DFT results

With r²SCAN+U, we obtain for Co<sub>3</sub>(AsO<sub>4</sub>)<sub>2</sub> (P2<sub>1</sub>/c) a nearest-neighbour As–O distance of 1.68 Å and a nearest-neighbour Co–O distance of 2.00 Å. Calculations on GdYFe2O6 (Pmc21) with HSE06 yield a size of the largest magnetic moment inside any gadolinium atomic sphere of 6.87 μB and a size of the largest magnetic moment inside any iron atomic sphere of 3.98 μB. With r²SCAN+rVV10, we obtain for Y<sub>4</sub>ZnTe<sub>3</sub> (Cmmm) a 450 nm reflectance of 27 %, a 550 nm reflectance of 28 %, a 633 nm reflectance of 34 % and a 650 nm reflectance of 35 %. With r2SCAN, we obtain for Y<sub>3</sub>Sc<sub>3</sub>IrSi<sub>2</sub> (P-62m) a number of 4d electrons per yttrium atom in filled states of 2.1, a mean energy of the filled yttrium 4d states measured from the Fermi level of -1.97 eV, a number of 3d electrons per scandium atom in filled states of 1.7, a mean energy of the filled scandium 3d states measured from the Fermi level of -1.88 eV, a number of 5d electrons per iridium atom in filled states of 8.0 and a mean energy of the filled iridium 5d states measured from the Fermi level of -3.05 eV. With r2SCAN, we obtain for Li<sub>4</sub>Ce<sub>3</sub>Ge<sub>4</sub>(100) surface (Immm) (Li<sub>4</sub>Ce<sub>3</sub>Ge<sub>4</sub> termination above Li<sub>4</sub>Ce<sub>3</sub>Ge<sub>4</sub>) a scalar surface stress ½ Tr f (positive if tensile) of 0.4 N/m. With r2SCAN, we obtain for Zn<sub>3</sub>BeS<sub>4</sub> (I-42m) (at 300 K) a phonon thermal conductivity of 19 W/(m K), a lattice thermal conductivity without isotope scattering of 20 W/(m K), a lattice contribution to the thermal conductivity with 100 nm grains of 6.3 W/(m K), a phonon thermal diffusivity of 9.7 mm²/s, a heat capacity at constant volume (C<sub>v</sub>) of 1.97 MJ/(m³ K) and a C<sub>v</sub>-weighted anharmonic phonon linewidth as % of frequency of 0.74. Calculations on C10H6Ga2F4N4 (C2/m) with HSE06+BSE yield a binding energy E<sub>bind</sub> of the lowest momentum-direct exciton of 1.473 eV, a lowest bright exciton energy of 3.643 eV and a n(589 nm) with excitonic effects of 1.839. Calculations on Ca<sub>2</sub>NbN<sub>3</sub> (Cmc2<sub>1</sub>) with r2SCAN yield an average vibrational frequency of the calcium atoms of 228 cm-1, an average vibrational frequency of the niobium atoms of 259 cm-1 and an average vibrational frequency of the nitrogen atoms of 480 cm-1. Calculations on Cu<sub>2</sub>NiInS<sub>4</sub> (I-42m) with HSE06 yield a computed bandgap energy of 0.22 eV. Calculations on Y2Cu3Au (Fmmm) with r2SCAN yield a ħω_p (intraband, unscreened) of 4.95 eV, a smallest eigenvalue of the unscreened plasma frequency tensor of 4.04 eV, a lowest volume plasmon energy E<sub>p</sub> of 12.03 eV, a localized surface plasmon resonance quality factor −ε<sub>1</sub>/ε<sub>2</sub> at 633 nm of 1.5, a solar energy absorption of an opaque layer of 30 % and a visible light transmission (VLT) through a 10 nm film of 49 %. With r²SCAN+rVV10, we obtain for KCdScBr6 (P-31c) an electric field gradient (EFG) V<sub>zz</sub> at potassium nuclei of -0.37 ×10²¹ V/m², an EFG asymmetry (K) of 0.00, a magnitude of C<sub>Q</sub>(K) of 0.544 MHz, a highest-frequency K NQR line of 0.272 MHz, an electric field gradient (EFG) V<sub>zz</sub> at cadmium nuclei of 0.24 ×10²¹ V/m² and an EFG asymmetry (Cd) of 0.00. Calculations on Mg3IrPt2 (Cmmm) with r2SCAN yield a volume-specific absorption cross-section σ<sub>abs</sub>/V of a small sphere in H₂O (400–700 nm) of 20 μm²/μm³ and a volume-specific absorption cross-section σ<sub>abs</sub>/V of a small sphere in H₂O (700–1350 nm) of 3.9 μm²/μm³. With r²SCAN+rVV10 with HSE06 band edges, we obtain for interstitial Mg in MgZnSe<sub>2</sub> (P-4m2) (in the growth that favours it most) (remark: further charges may be stable) a formation energy (E<sub>F</sub> = E<sub>g</sub>/2) of 1.29 eV. With r2SCAN, we obtain for Ce3Al (P63/mmc) a ρ<sub>calc</sub> of 7.03 g/cm³, an energy relative to the most stable decomposition products of 17 meV/atom, a cohesive energy of 4.09 eV atom⁻¹ and a N(E<sub>F</sub>) of 1.79 per eV per atom. As measured, it has a density of 6.342 g/cm³ (hexagonal, X-ray density). With r²SCAN+U+rVV10, we obtain for YVI<sub>5</sub> (Cmcm) a formation energy from the elements of -1.14 eV atom⁻¹. Calculations on P-site S in YP<sub>5</sub> (P2<sub>1</sub>/m) (site 4f at 0.29 0.53 0.4) with HSE06 (remark: further charges may be stable) yield a (1+/0) CTL above the VBM of 0.67 eV and a (1+/0) CTL below the CBM of 0.04 eV.